crystal & symmetry & method & average of the 6 shortest interatomic distances from the Hg site [angstrom] \\
\hline
Pb$_2$HgSn$_3$S$_6$ & C2/m & GGA-PBEsol & 2.834 \\